Simulation summary

DFT (r2SCAN) predicts that the rubidium silver gadolinium fluoride Rb2AgGdF6 (space group Fm-3m) has a volume of 19.4 A^3/atom.
DFT (r2SCAN) predicts that Tl2Ag2ThSe4 (space group C2/m) has a bulk modulus B of 35 GPa.
DFT (r2SCAN) predicts that the yttrium osmium oxide Y5Os2O12 (space group C2/m) has a per-atom electron population of the occupied Y(4d) states of 1.2, an Y 4d-band center vs. VBM (occupied states) of -3.88 eV, a per-atom electron population of the occupied Os(5d) states of 5.5, an Os 5d-band center vs. VBM (occupied states) of -4.75 eV, a per-atom electron population of the occupied O(2p) states of 4.9 and an O 2p-band center vs. VBM (occupied states) of -3.86 eV.
DFT (r2SCAN) gives HfNb2Mo3 (space group P4/mmm) a wavelength of the dip in reflectivity of 490 nm and a reflectance at the dip of 50 %.
DFT (LDA) predicts that SbNO (space group I212121) (-1.5% uniaxial strain along [001]) has a volume of 19.2 A^3/atom.
DFT (r2SCAN) gives FeNiRhCu (space group F-43m) a μ_0M_s of 1.07 T and a spin polarization at the Fermi level of -24 %.
r2SCAN shifted to the HSE06 gap predicts that Sc2Se3 (scandium(III) selenide) (space group P-31c) has a computed offset of the absorption onset above the band gap of 0.38 eV, a direct absorption edge (α = 10 μm⁻¹) of 2.55 eV, a direct-transition absorption coefficient α(589 nm) of 0.39 per μm and a maximum theoretical PV efficiency for a 0.5-micrometer-thick absorber (direct absorption only) of 15.7 %.
PET-MAD-S 1.6 (machine-learned potential) gives the cesium nickel hydride CsNiH (space group Cmcm) a lowest zone-center optical phonon frequency (negative if imaginary) of 36.47 cm^-1.
r2SCAN+rVV10 predicts that Ni(001) on BaSO4(001) (baryte structure) (remark: this method failed a lab check: a work of adhesion's change between two substrates) has a work of separation (WoS) of 0.67 J m-2, a work of adhesion (capped at twice the metal surface energy) of 0.67 J m-2 and a contact angle θ of 140 deg.
r2SCAN+rVV10 predicts that a (10-12)-oriented surface of strontium magnesium antimonide SrMg2Sb2 (space group P-3m1) (Sb-terminated, with Mg beneath) has a surface energy of 0.73 J m-2.
hybrid DFT (HSE06) predicts that the potassium thulium yttrium selenide K3Tm2YSe6 (space group C2/m) (remark: 4f levels left out) has a computed energy band gap of 2.76 eV.
DFT (r2SCAN) gives Sr2NiIrZn6 (space group R-3m) a mean atoms-in-molecules (AIM) charge on Sr of 1.41 e, a mean atoms-in-molecules (AIM) charge on Ni of -0.72 e, a mean atoms-in-molecules (AIM) charge on Ir of -1.52 e and a mean atoms-in-molecules (AIM) charge on Zn of -0.10 e.
DFT (r2SCAN) gives the V-W-Mo compound VW2Mo3 (space group Cmmm) a CIELAB lightness of 80, a CIELAB a* of 2, a CIE b* of -1 and a CIELAB chroma of 2.
DFT (r2SCAN) gives the Au-In-Sn compound Au6InSn (space group I4/mmm) a free-carrier plasma frequency of 6.92 eV, an RMS Fermi velocity of 10.4 ×10⁵ m/s, a ρ·λ of 11.2 ×10⁻¹⁶ Ω m², a minimum plasma frequency of 6.69 eV, a Drude plasma energy (maximum over directions) of 7.03 eV and an electrical resistivity times electron mean free path (ρ·λ) for transport along the best axis of 11.0 ×10⁻¹⁶ Ω m².
r2SCAN+rVV10 predicts that UO2(OH)2 (uranyl hydroxide) (space group Cmce) has a ΔH_f of -2.32 eV/atom. When it is measured, the formation enthalpy is -365.2 kcal/mol (α, 298 K).
r2SCAN+U gives FeAlB2O6 (space group R-3) a bulk modulus B of 211 GPa.